Task: estimate the DFT (r2SCAN) result for Ta2NbGe2 in P4/mbm.
Answer: unit cell volume (Z = 2) 165.8 Å³

Q: What does DFT (r2SCAN) give for Mg$_2$Cd$_2$SSe$_3$ in P3m1, #156?
A: The unit cell volume is 213.2 Å³, the number of formula units Z is 1 and the volume per atom is 26.65 Å³.

Q: What does SOGGA give for francium silver tin chloride (FrAgSnCl$_6$) in P312, #149?
A: The cell volume V (Z = 1) is 304.9 Å³.

Task: estimate the DFT (r2SCAN) result for Cd$_4$B$_6$O$_{13}$ in I$\bar{4}$3m, #217.
Answer: unit cell volume (46 atoms) 475.6 Å³

Q: What does hybrid DFT (HSE06) give for Ti2ZnGa in I4/mmm?
A: The unit cell volume (Z = 2) is 123.3 Å³ and the volume per atom is 15.42 Å³.

Task: estimate the r2SCAN+U result for titanium tungsten oxide (Ti$_9$W$_2$O$_{24}$) in C222, #21.
Answer: unit-cell volume 837.2 Å³ and number of formula units Z 2

Q: What does DFT-PBEsol give for zinc-blende InP in F-43m?
A: The cell volume V is 203.1 Å³ and the number of formula units Z is 4.

Task: estimate the MACE-MPA-0 (machine-learned potential) result for NaMgAlSe3 in C2/c.
Answer: cell volume (24 atoms) 610.0 Å³ and volume per atom 25.41 Å³

Task: estimate the DFT (r2SCAN) result for Ca2YSe3 in C2/m.
Answer: cell volume V (12 atoms) 300.8 Å³

Q: What does hybrid DFT (HSE06) give for ordered Cd$_{0.2}$Mg$_{0.4}$Zn$_{0.4}$S$_{0.2}$Te$_{0.8}$ in Cm, #8?
A: The conventional cell volume (20 atoms) is 598.1 Å³.

Task: estimate the SCAN result for B1 VC.
Answer: unit cell volume 71.47 Å³ and number of atoms in the cell 8

Task: estimate the HSE06+D3 result for Sr$_2$HfGeO$_6$ in C2/m, #12.
Answer: volume of the unit cell 239.6 Å³, number of formula units Z 2 and volume per atom 11.98 Å³

Task: estimate the DFT (r2SCAN) result for Ag$_2$BeSiO$_4$ in I$\bar{4}$, #82.
Answer: conventional cell volume (16 atoms) 177.6 Å³ and volume per atom 11.10 Å³

Task: estimate the r2SCAN+SOC result for Lu3In5 in Cmmm.
Answer: volume of the unit cell 386.4 Å³, number of formula units Z 2 and volume per atom 24.15 Å³

Q: What does PET-OMat-S (machine-learned potential) give for the Zr-Pd-Au compound ZrPd$_4$Au$_4$ in I4/mmm, #139?
A: The unit cell volume is 305.2 Å³ and the number of atoms in the cell is 18.

Q: What does HISS give for KNaSbH in P3m1, #156?
A: The cell volume is 117.7 Å³, the number of formula units Z is 1 and the volume per atom is 29.43 Å³.